Calculated properties

* cubic MoVZr2 in Fm-3m, #225: r²SCAN (remark: not the ground state) cell volume V (Z = 4) 303.1 Å³
* trigonal Li3Na3Sb2 in P3m1, #156: r2SCAN+rVV10 conventional cell volume 192.4 Å³, number of formula units Z 1, volume per atom 24.05 Å³
* tetragonal In2LiNaTe4 in I-4, #82: r²SCAN cell volume V 577.3 Å³, number of atoms in the cell 16
* SnSi2O6 in C2: GGA-PBE cell volume 267.9 Å³, number of formula units Z 2
* orthorhombic FeO3 in Imma, #74: HSE cell volume V 163.5 Å³, number of atoms in the cell 16
* YPt4In in F-43m: r²SCAN unit cell volume 437.0 Å³, number of atoms in the cell 24
* rhombohedral Al3Se3S in R-3m, #166: r²SCAN cell volume V (hexagonal axes, 42 atoms) 865.4 Å³
* trigonal IrCsSe2 in P-3m1, #164: optB86b-vdW cell volume V (Z = 1) 103.1 Å³